Simulation summary

Formula; Space group; Case; Method; Remark; Result
AgTmSi; P6̄2m; hole-type charge carriers; DFT-HSE06; -; "Seebeck coefficient S at T = 900 K and doping concentration 1e+18 cm⁻³ -12 μV/K; Seebeck coefficient S at T = 900 K and doping concentration 1e+19 cm⁻³ -11 μV/K; Seebeck coefficient S at T = 900 K and doping concentration 1e+20 cm⁻³ -5 μV/K; Seebeck coefficient S at T = 900 K and doping concentration 1e+21 cm⁻³ 54 μV/K"
SnZrCu₂; P6₃/mmc; neutral vacancy on the copper sublattice, Cu-rich regime; DFT-r2SCAN; -; E_form 0.2 eV
Li2MnSn3O8; R-3m; -; r2SCAN+U; -; "computed minimum direct band gap 1.25 eV; computed band gap with SOC 1.23 eV"
MoFeLaSrO₆; P2₁; -; r2SCAN+U; -; volume 13 A^3/atom
Ra2MgRuO6; Fm-3m; -; DFT-r2SCAN; -; "magnitude of the O quadrupole coupling constant 3.73 MHz; highest O NQR frequency 1.09 MHz"
Y₄N₂Te₃; C2/m; -; a learned potential, on a structure that the potential relaxed and DFT didn't; -; "volume of the MLFF-optimized structure without DFT optimization 24.39 A^3/atom; energy of formation ΔEf from a machine-learned interatomic potential at the geometry optimized with that potential rather than DFT -1.736 eV atom⁻¹; energy relative to competing phases from a machine-learning potential, on a geometry optimized with the potential but not with DFT 52 meV atom⁻¹"
SnCoF₄; Pna2₁; -; r2SCAN+U+rVV10; -; computed minimum direct band gap 3.15 eV
PtRh₁₄Co; Amm2; -; DFT-r2SCAN; -; "mean atoms-in-molecules (AIM) basin volume for Co 10.2 Å3; mean atoms-in-molecules (AIM) basin volume for Rh 13.8 Å3; mean atoms-in-molecules (AIM) basin volume for Pt 16.0 Å3"
InSc₃Y₂N₆; Pm; neutral vacancy on the yttrium sublattice (site 1 of 2), 24-atom cell, chemical potentials of the pure elements; DFT (LDA); doubtful: it includes the strain energy of another functional's geometry; E_form 9.8 eV
Bi₂Sr₂Ba₂S; I4/mmm; -; r2SCAN and r2SCAN+rVV10; -; ωLO,max 338 cm⁻¹
ZrMnO₃; R3c; 600 K; r2SCAN+U; -; "phononic part of the thermal conductivity for heat flow along the crystallographic a axis 3.5 W m-1 K-1; κ_lat (b axis) 3.5 W m-1 K-1; LTC along the c-axis 3.8 W m-1 K-1"
ZrHf₂C₃; P3̄m1; neutral vacancy on the zirconium sublattice, Zr-rich regime; DFT-r2SCAN; -; "E_f (unrelaxed) 10.39 eV; variation of the total magnetic moment 0.0 μ_B"
SbGaO₃; Pnma; -; DFT-HSE06; -; "onset of the high-absorption region (α ≥ 10/μm) 3.787 eV; reflectance R at λ = 589 nm 17.90 %; optical constant n at 589 nm 2.467; imaginary refractive index (589 nm) 0.000; optical constant n at 193 nm 2.941; imaginary refractive index (193 nm) 1.327"
BaTi4O9; Pmmn; interstitial Ti; DFT-HSE06; further charges may be stable; "(4+/3+) level relative to the valence band maximum 3.35 eV; (4+/3+) level's depth below the conduction band minimum 1.12 eV; (3+/2+) level relative to the valence band maximum 3.54 eV; (3+/2+) level's depth below the conduction band minimum 0.92 eV; (2+/+) level relative to the valence band maximum 3.77 eV; (2+/+) level's depth below the conduction band minimum 0.69 eV"
Sn₃InAu₂; P6̄m2; neutral tin on the indium site, 36-atom cell, chemical potentials of the pure elements; DFT-HSE06; doubtful: it includes the strain energy of another functional's geometry; E_form 0.0 eV
C₁₀H₃Br₂Cl₂IN₂; P1; -; r2SCAN+SOC; -; "valence-band spin splitting 47 meV; valence-band spin-splitting coefficient α 0.20 eV Å; energy separation of the spin-split conduction bands 2 meV"
K2PtCl6-type K₂SiH₆(551) surface; -; -; DFT-r2SCAN; -; specific surface energy 0.2 J m-2
Pd₆La₂As; R3̄m; -; DFT-r2SCAN; -; "σ_abs/V for a small spherical nanoparticle in water at λ = 400–700 nm 15 μm²/μm³; σ_abs/V for a small spherical nanoparticle in water at λ = 700–1350 nm 7.3 μm²/μm³"
BiPdEr; F4̄3m; -; LAK; -; compression modulus 76 GPa
YWN3; P21/m; N on W's site, in equilibrium with the phases into which the crystal would decompose; r2SCAN with HSE06 band edges; -; "formation energy in the +3 charge state with the Fermi level at the valence band maximum 5.54 eV; formation energy in the +2 charge state with the Fermi level at the valence band maximum 6.72 eV; formation energy in the +1 charge state with the Fermi level at the valence band maximum 7.63 eV; formation energy in the 0 charge state with the Fermi level at the valence band maximum 8.58 eV; formation energy in the -1 charge state with the Fermi level at the valence band maximum 9.47 eV"
MgYLiSe₃; C2/m; -; r2SCAN+rVV10; -; computed bandgap 2.2 eV
Zn3GaB6PO12; R3m; electrons; r2SCAN+SOC; -; maximum power factor divided by relaxation time at 600 K with a Seebeck coefficient magnitude of at least 100 μV/K 8.3 ×10¹⁰ W/(m K² s)
ScNH₃Cl₃; P1̄; free carriers (electrons); HSE06+SOC; -; "Seebeck coefficient S at T = 600 K and doping concentration 1e+18 cm⁻³ -759 μV/K; Seebeck coefficient S at T = 600 K and doping concentration 1e+19 cm⁻³ -561 μV/K; Seebeck coefficient S at T = 600 K and doping concentration 1e+20 cm⁻³ -362 μV/K; Seebeck coefficient S at T = 600 K and doping concentration 1e+21 cm⁻³ -164 μV/K"
TaZrTiSe₆; P3m1; +3% biaxial strain in (0001), no Poisson relaxation; DFT (LDA); -; computed bandgap 0.0 eV